| formula | symmetry | case | experimental value | functional | remark | VBM depth below vacuum [eV] |
|---|---|---|---|---|---|---|
| (0001) trigonal K<sub>2</sub>Mg<sub>2</sub>Si<sub>2</sub>O<sub>7</sub> surface | P-31m | top layer half a layer of K<sub>2</sub>O, then Si, from the bulk band edges | - | HSE | - | 5.5 |
| (010) orthorhombic W<sub>2</sub>NiB<sub>2</sub> surface | Immm | slab thickness = 4.5 Å | - | HSE | - | 5.2 |
| InGa3N4 | Cm | (11-1) surface, ending in Ga2N2 over InGaN2, from the bulk band edges | - | r²SCAN | - | 6.0 |
| (110) orthorhombic HgGeSe surface | Pmn2<sub>1</sub> | slab thickness = 16.6 Å | - | GGA-PBEsol | - | 4.6 |
| (111) orthorhombic Sr<sub>2</sub>HfS<sub>4</sub> surface | Pbam | top layer 2 S, then Sr, from the bulk band edges | - | HSE | - | 4.8 |
| Ba3Nb2O2(PO4)4 | P-1 | (001) surface, ending in O over BaO, from the bulk band edges | - | HSE | - | 7.4 |
| Rb2TaF7 | Pmmn | (101) surface | - | r²SCAN | - | 7.9 |
| CuGeO3 | - | neutral O vacancy (site 2 of 3) in a sheet, 30-atom cell | - | r2SCAN+rVV10 | not the ground state; doubtful | 6.5 |
| (01-15) rhombohedral Ba<sub>2</sub>MgB<sub>6</sub>O<sub>12</sub> surface | R-3 | top layer 2 O, then O, from the bulk band edges | - | r²SCAN | - | 6.8 |
| 14H-SiC | P3m1 | (11-20) surface, ending in SiC over SiC, from the bulk band edges | SiC (phase not stated): surface ionisation energy 6.46 eV (p-type; sum of electron affinity and band gap) | r²SCAN | - | 6.1 |
| (1-10) triclinic ZnV<sub>3</sub>O<sub>8</sub> surface | P1 | top layer O, then O and V, from the bulk band edges | - | r²SCAN | - | 6.2 |
| cesium hexabromotungstate(IV) | Fm-3m, no. 225 | (110)-oriented surface, 11.2 Å film | - | HSE03 | - | 4.7 |
| Sb2STe2 | Pm | sheet, 1 layer | - | MS-B86bl | doubtful | 5.2 |
| triclinic C4H6CdClN3O3S(10-2) slab | P-1 | H (out of O2H) termination above 2 O (out of O2H) and C, from the bulk band edges | - | HSE | - | 8.1 |
| (120) triclinic K<sub>2</sub>In<sub>2</sub>B<sub>2</sub>P<sub>4</sub>O<sub>16</sub>(OH)<sub>2</sub> surface | P-1 | top layer O, then O and O, from the bulk band edges | - | r²SCAN | - | 8.4 |
| (10-11) rhombohedral Ca<sub>4</sub>NiO<sub>6</sub> surface | R-3c | top layer O, then 2 Ca, from the bulk band edges | - | r2SCAN+U | - | 4.2 |
| (010) monoclinic Ni(VO)<sub>2</sub>(PO<sub>4</sub>)<sub>2</sub> surface | P2<sub>1</sub>/c | top layer O, then V, from the bulk band edges | - | HSE | - | 9.0 |
| (20-1) triclinic In<sub>4</sub>Sn<sub>3</sub>O<sub>12</sub> surface | P1 | top layer O, then O and O, from the bulk band edges | - | r²SCAN | - | 7.3 |
| (110) tetragonal SiSn surface | P4<sub>3</sub>22 | 8.5 Å layer with hydrogen surface passivation | - | WC | - | 4.5 |
| GeAs2Se4 | R-3m | (10-17) surface, ending in Se over GeAs2Se2, from the bulk band edges | - | r2SCAN+rVV10 | - | 4.8 |
| (001) tetragonal CsSrP surface | P4/nmm | - | - | r²SCAN | - | 1.9 |
| (010) orthorhombic Ca<sub>5</sub>Ga<sub>2</sub>Sb<sub>6</sub> surface | Pbam | top layer Sb, then Sb and Ca, from the bulk band edges | - | HSE | - | 4.0 |
| MnSiO3 | Pbcn | (010) surface, ending in MnO2 over Mn, from the bulk band edges | - | r2SCAN+U | - | 6.0 |
| indium monoselenide (InSe) | - | 2D sheet, uniaxially strained by +1.6% along a shortest lattice vector | - | PBEsol+D3(BJ) | - | 6.0 |